At the r2SCAN level, LiCaSeI (P6$_{3}$mc, hexagonal) shows a unit cell volume of 232.6 Å³ and a number of atoms in the cell of 8.

At the PBEsol+U level, stannite Cu2CdGeSe4 (I-42m) shows a unit cell volume of 362.8 Å³ and a number of atoms in the cell of 16.

According to r2SCAN, AcFeSiH (P4/nmm, tetragonal) has a unit cell volume of 145.9 Å³ and a number of formula units Z of 2.

At the PET-OMat-S (machine-learned potential) level, PdAl$_{2}$ (Fm$\bar{3}$m, cubic) shows a unit cell volume (Z = 4) of 209.8 Å³.

At the r2SCAN level, Mn2Co3Ga (R-3m) shows a unit cell volume (hexagonal axes) of 231.8 Å³ and a number of formula units Z of 3.

According to r²SCAN+rVV10, Ba$_{2}$HfS$_{5}$ (P2, monoclinic) has a unit cell volume of 646.3 Å³, a number of formula units Z of 3 and a volume per atom of 26.93 Å³.

At the PBEsol level, ZrTi$_{3}$O$_{8}$ (Pm, monoclinic) shows a unit cell volume of 144.9 Å³, a number of atoms in the cell of 12 and a volume per atom of 12.07 Å³.

At the r²SCAN+rVV10 level, LaVS$_{3}$ (Pnma, orthorhombic) shows a unit cell volume (20 atoms) of 393.6 Å³.

According to optPBE-vdW, IrCuZnGa (I$\bar{4}$m2, tetragonal) has a unit cell volume of 111.5 Å³, a number of formula units Z of 2 and a volume per atom of 13.94 Å³.

According to r²SCAN+SOC, hexagonal lanthanum oxide has a unit cell volume (Z = 1) of 82.15 Å³ and a volume per atom of 16.43 Å³.

According to HSE06, Be$_{3}$SeS$_{2}$ (Imm2, orthorhombic) has a unit cell volume (12 atoms) of 181.9 Å³.

According to PBEsol, LiAgGeN2 (P-4m2) has a unit cell volume of 59.26 Å³ and a number of atoms in the cell of 5.

At the r²SCAN+rVV10 level, Hg3IBr5 (Cc) shows a unit cell volume (Z = 4) of 1174 Å³.

At the Stillinger-Weber (force field) level, Zn$_{5}$SSe$_{2}$Te$_{2}$ (Cm, monoclinic) shows a unit cell volume of 490.5 Å³ and a number of atoms in the cell of 20.

At the r2SCAN level, LiFePt$_{2}$ (I4/mmm, tetragonal) shows a unit cell volume of 107.8 Å³ and a number of atoms in the cell of 8.

According to PBE+U, Ca4Fe6ReO16 (Fmm2) has a unit cell volume (108 atoms) of 1891 Å³.

According to r²SCAN+U, Ba2CoO3 (P-1) has a unit cell volume (Z = 2) of 209.3 Å³.

According to r²SCAN+D3, BaLaO$_{2}$Br (Cmmm, orthorhombic) has a unit cell volume of 482.0 Å³ and a number of formula units Z of 4.

According to r2SCAN, calcite-type aluminum orthoborate has a unit cell volume (hexagonal axes, 30 atoms) of 237.3 Å³ and a volume per atom of 7.910 Å³.

At the HSE12s level, fct iron platinum shows a unit cell volume of 29.57 Å³ and a number of formula units Z of 1.

According to r2SCAN, DyMg4CuAg4 (P4mm) has a unit cell volume (10 atoms) of 185.1 Å³.

According to r²SCAN+U, LiAg3Ni2O6 (C2/m) has a unit cell volume of 260.6 Å³ and a number of formula units Z of 2.

At the PBE level, Zr$_{6}$MnTe$_{2}$ (P$\bar{6}$2m, hexagonal) (remark: doubtful) shows a unit cell volume of 192.7 Å³, a number of atoms in the cell of 9 and a volume per atom of 21.41 Å³.

According to r2SCAN, TaNb$_{2}$N$_{3}$ (Imm2, orthorhombic) has a unit cell volume (Z = 4) of 260.1 Å³.

According to PBEsol, Sr$_{2}$ZnSe$_{2}$F$_{2}$ (P$\bar{4}$m2, tetragonal) has a unit cell volume (7 atoms) of 141.5 Å³.

At the r2SCAN level, Ra$_{3}$CoScO$_{6}$ (Aea2, orthorhombic) shows a unit cell volume of 769.6 Å³ and a number of formula units Z of 4.

According to r2SCAN, SrCu$_{3}$Se$_{3}$ (R$\bar{3}$, rhombohedral) has a unit cell volume (hexagonal axes, 42 atoms) of 909.7 Å³.

At the PBEsol level, Hf$_{2}$NiSi$_{2}$ (C2/m, monoclinic) shows a unit cell volume of 305.2 Å³ and a number of formula units Z of 4.

According to SevenNet-l3i5+D3(BJ) (machine-learned potential), InBiPCl (R3m, rhombohedral) has a unit cell volume (hexagonal axes, Z = 3) of 325.2 Å³ and a volume per atom of 27.10 Å³.

At the r2SCAN level, BaPd$_{3}$Al$_{5}$ (Cmcm, orthorhombic) shows a unit cell volume of 698.4 Å³ and a number of atoms in the cell of 36.

At the r2SCAN level, Ba$_{3}$Ni$_{3}$As$_{4}$ (C2/m, monoclinic) shows a unit cell volume (40 atoms) of 977.2 Å³.

At the SevenNet-l3i5 (machine-learned potential) level, In$_{2}$Ga$_{2}$P$_{3}$Sb (Cm, monoclinic) shows a unit cell volume of 410.7 Å³ and a number of formula units Z of 2.